Formula	Symmetry	Case	Theory	Remark	Result
MnIrS3	R-3	-	r²SCAN	-	average volume per atom 17.4 Å³/atom
Pd3Ag4	Immm	(010) surface, 7.9 Å film	HSE06	doubtful: it includes the strain energy of another functional's geometry	surface energy per unit area 1.14 J m⁻²
NaAgGa2O4	Pc	-	HSE06	-	magnetization M 0.00 μB per atom
BeSc28Zr4N32	P-43m	no spin	r²SCAN	-	formation energy -2.07 eV per atom
Co2PtTe6	P-31m	-	PBEsol	without LO-TO splitting	highest Γ-point phonon frequency 244 cm-1
NbNi2Zn	P4/mmm	-	r²SCAN	-	lightness (L*) 81; a* 0.00; yellowness (b*) 14; C* 14
magnesium chromate(VI)	Cmcm	-	r²SCAN	-	pressure coefficient of the band gap dE_g/dP 9.5 meV/GPa; theoretical slope of E_g versus the natural logarithm of volume -0.64 eV; theoretical derivative of the smallest direct gap with respect to ln V 0.18 eV; hydrostatic bulk modulus 67.0 GPa
CsLiNpBr6	P-31c	-	r2SCAN+U	-	Np local moment 2.99 Bohr magnetons
TiCrSi3C5	P3m1	-	HSE06	-	formation energy -0.01 eV per atom
SrMg2Ga4Al	R-3m	-	r²SCAN	-	optical reflectivity R at 450 nm 75 %; optical reflectivity R at 550 nm 76 %; optical reflectivity R at 633 nm 74 %; optical reflectivity R at 650 nm 74 %
rock-salt NbN (100) deposited on rhombohedral KLaO2 (0001)	-	-	r2SCAN+rVV10	-	shortest interfacial contact distance 2.96 Å; interfacial dipole shift 1.45 eV
C10H6N8	P21/c	-	r2SCAN+rVV10	-	conduction-band effective mass 3.20 mₑ